CaLaPtCu in P3m1 by HSE03+SOC -> unit cell volume (4 atoms) 102.7 Å³, volume per atom 25.67 Å³
BaHf2F11 in Ibam by r²SCAN -> unit cell volume 991.2 Å³, number of formula units Z 4
LaMn2Ga2 in I4/mmm by GGA-PBEsol (remark: not the ground state) -> unit cell volume (10 atoms) 182.1 Å³
Ga2Al2NSb3 in Cm by HSE -> unit cell volume (16 atoms) 373.2 Å³